DFT results

formula  symmetry  case  theory  remark  result  measured
PaRuGa2  P21/m  -  r2SCAN meta-GGA  -  Vzz(Ru) 21.5 ×10²¹ V/m²; (Vxx − Vyy)/Vzz at the Ru site 0.22; magnitude of e²qQ/h at the Ru site 239 MHz; highest nuclear quadrupole resonance frequency of ruthenium 70.9 MHz; Vzz(Ga) 5.17 ×10²¹ V/m²; (Vxx − Vyy)/Vzz at the Ga site 0.73  -
TiHf₂N  Immm  -  r2SCAN meta-GGA  -  unscreened plasma energy of the conduction electrons 3.68 eV; smallest principal value of unscreened ħω_p 2.93 eV; ħω of the lowest plasmon 17.40 eV; solar absorptance αs (opaque) 46 %; T_vis of a 10 nm film 24 %; width of the hyperbolic frequency range 0.11 eV  -
Fe3Zn  P-6m2  -  DFT (PBEsol)  -  density of states within about 0.2 eV of the Fermi energy 0.789 states/eV per atom; ⟨vF⟩ 2.796 10⁵ m/s; G_VRH 140.1 GPa; aggregate Young's modulus Y (VRH) 353.2 GPa; C11 468.3 GPa; C12 164.4 GPa  -
In₃Pt₁₂Mn  P4/mmm  -  r2SCAN meta-GGA  -  Vzz(Mn) -0.35 ×10²¹ V/m²; (Vxx − Vyy)/Vzz at the Mn site 0.00; magnitude of e²qQ/h at the Mn site 2.77 MHz; highest nuclear quadrupole resonance frequency of manganese 0.832 MHz  -
yttrium orthophosphate (YPO₄)  P2₁/c  -  r2SCAN meta-GGA  -  conduction-band effective mass 1.80 m_0  -
CdSrBaAsP  Cmc2₁  -  HSE06 hybrid DFT  -  calculated Eg^dir 1.45 eV; calculated Eg (with SOC) 1.42 eV  -
TcZr gate on amorphous HfO₂  -  -  r2SCAN meta-GGA  a learned potential made the glass; this method failed a lab check: effective work function on HfO₂  effective gate work function φm,eff 3.606 eV  -
BiBa₂O₄  C2  -  r2SCAN meta-GGA  without LO-TO splitting  highest phonon wavenumber at q = 0 (without LO–TO splitting) 552 cm⁻¹  -
Co₄Mo₃NbSi₄  Pm  -  r2SCAN meta-GGA  the magnetic order is undecided  largest atomic magnetic moment 0.64 μB; net magnetization 0.19 T; magnitude of the spin polarization at the Fermi level 16 %; FM stabilisation energy against the most favourable competing order 0.0 meV per magnetic atom  -
Pt₄Pd₄Rh  I4/mmm  -  r2SCAN meta-GGA  -  magnetization M 0.52 μB/atom  -
MnAg2  P4/nmm  on the lattice of TiAg2  HSE06 hybrid DFT  -  calculated band gap Eg 0.00 eV  -
D022 niobium trialuminide  I4/mmm  -2% biaxial strain in the (110) plane  r2SCAN meta-GGA  -  a 3.807 angstrom; lattice parameter c 8.406 angstrom; density 4.741 g/cm3; mean distance to the closest neighbouring atom 2.657 angstrom; shortest center-to-vertex distance in the Al coordination polyhedron 2.657 angstrom; largest Al–ligand distance in the first coordination shell 2.835 angstrom  unstrained NbAl3 (DO22, I4/mmm): density = 4.5 g/cm³ (approximate); unstrained NbAl3 (D0_22, I4/mmm): a = 3.845, c = 8.601 Å
Bi₂CaBa₂  Cmc2₁  -  HSE06 hybrid DFT  -  calculated Eg^dir 1.45 eV; calculated Eg (with SOC) 0.95 eV; calculated minimum direct band gap with spin-orbit coupling 1.06 eV  -
Ba2RhZn4  I4/mmm  -  r2SCAN meta-GGA  -  CIELAB lightness L* 67; colour parameter a* -1; b* 0.00; C* value in CIELAB color space 1  -
CoTi₄P₆O₂₄  R3̄  -  r2SCAN+U  -  C15 -2.2 GPa  -
Cr₂BiYO₈  F222  -  r2SCAN+U  -  magnetization M 0.17 μB/atom  -
Ga₃InAg₃  P6₃/mmc  -  DFT (PBEsol)  -  formation enthalpy 0.04 eV atom⁻¹  -
Nb₂Zr₃Se₁₀  C2/m  -  r2SCAN+D3(BJ)  -  calculated band gap Eg 0.00 eV  -
Mn₃K₂Br₈  C2/m  -  r2SCAN+U+rVV10  -  E above hull 33 meV per atom; density 3.61 g/cm3  -
Al₃CuCo₃  R3m  -  DFT (PBEsol)  doubtful  density of states within about 0.4 eV of the Fermi energy 0.734 states/eV per atom; spin polarization P close to the Fermi level -28.38 %; maximum atom-resolved spin moment 1.701 μB  -
fcc Pt (110) on a tetragonal Nb₅Se₄ (100) substrate  -  -  r2SCAN+rVV10  -  work per unit area to separate the interface into two free surfaces 2.65 J/m²; minimum distance across the interface d_min 2.40 angstrom; Φ(film) − Φ(substrate) 1.36 eV  -
GaTlCs₆Sb₄  I222  -  r2SCAN meta-GGA  -  magnetization M 0.00 μB/atom  -
AgRbPS₃  C2/m  -  r2SCAN+rVV10  -  me* along b 0.25 m_0; effective electron mass in the c direction 0.34 m_0; effective electron mass along a* 2.6 m_0  -
PuY₃S₆  P2₁/m  -  r2SCAN meta-GGA  -  V/N 23.6 Å^3/atom  -